According to r2SCAN meta-GGA, Co$_3$CuPt$_4$ (P4/mmm) has a lattice constant a of 2.697 Å, a lattice parameter c of 14.70 Å, a mass density of 15.84 g/cm^3 and a mean nearest-neighbor separation of 2.635 Å. According to r2SCAN, against HSE06's band edges, a substitutional rhodium dopant (RhSi) in Si has a donor depth below E$_c$ of 0.61 eV, an acceptor ionization energy ΔE$_A$ from the valence band edge of 0.92 eV and a depth of the defect's deepest level from the nearer band edge of 0.54 eV. At the r2SCAN meta-GGA level, TiPdGe on AlGaN2(000-1) shows an interfacial energy γ of 0.21 J m-2. At the r2SCAN+U level, Ca$_3$Ni$_3$O$_8$Pd (R$\bar{3}$m) (evaluated at temperature T = 600 K) shows a median free path ℓ of the phonons that carry heat of 23 nm, a median group velocity of heat-carrying phonons of 3.6 km/s and a median lifetime of the phonons responsible for heat conduction of 6.3 ps. At the HSE06 hybrid DFT level, a neutral vacancy on the selenium sublattice (VSe) in a sheet of MoS$_5$SeTa$_2$ (36-atom simulation cell) shows a mean density of states in a window of roughly ±0.4 eV centred on E$_F$ of 0.338 states/eV per atom. At the DFT (PBEsol) level, a (110)-oriented film of Fe$_2$MnNi$_2$Pd (approx. thickness 7 Å, Pt instead of the outermost Mn) shows a magnetic moment of 1.57 μB/atom. At the r2SCAN meta-GGA level, AsBa$_2$LaO$_6$ (Fm$\bar{3}$m) shows an energy separation between the two highest valence bands of 0.00 eV. According to r2SCAN meta-GGA, La$_2$Sn$_3$Zn$_3$ (Pmmm) has a La 5d partial density of states at the Fermi level per eV per La atom of 0.60, a La 4f partial density of states at the Fermi level per eV per La atom of 0.13, a Zn 3d partial density of states at the Fermi level per eV per Zn atom of 0.007, a Sn 5s partial density of states at the Fermi level per eV per Sn atom of 0.045 and a Sn 5p partial density of states at the Fermi level per eV per Sn atom of 0.35. At the r2SCAN shifted to the HSE06 gap level, Ba$_3$F$_{10}$Pa (Cmcm) shows a refractive index at 589 nm for light polarized along a of 1.55, a refractive index at 589 nm for light polarized along b of 1.53 and a n$_c$(589 nm) of 1.55. At the r2SCAN meta-GGA level, C$_4$HfTa$_5$ (C2/m) shows a modulus of rigidity of 136 GPa, an elastic modulus of 348 GPa, a Poisson's ratio ν of 0.28, a mass density of 14.3 g/cm^3, a hydrostatic bulk modulus of 263 GPa and a universal anisotropy factor A$_U$ of 0.32. At the r2SCAN meta-GGA level, BHf$_5$N$_4$ (I4/m) (at 3 GPa) (remark: without LO-TO splitting) shows a highest Γ-point phonon frequency of 690 cm-1. According to r2SCAN meta-GGA, CuZn2Au3Si2Te8 (P2) has a κ$_{ph}$,a (300 K, r2SCAN BTE) of 0.34 W m⁻¹ K⁻¹, a b-axis lattice thermal conductivity at 300 K from the Boltzmann transport equation with r2SCAN of 0.95 W m⁻¹ K⁻¹, a lattice thermal conductivity along [001] at 300 K obtained by solving the BTE with r2SCAN force constants of 0.53 W m⁻¹ K⁻¹, a phonon MFP at 50% of cumulative κ$_L$ at 300 K from the Boltzmann transport equation with r2SCAN of 11.5 nm, an isotopically pure average lattice thermal conductivity at 300 K (r2SCAN, BTE) of 0.61 W m⁻¹ K⁻¹ and a τ$_{4ph}$⁻¹/τ$_{tot}$⁻¹ for heat-carrying modes (r2SCAN-BTE, T = 300 K) of 13.3 %.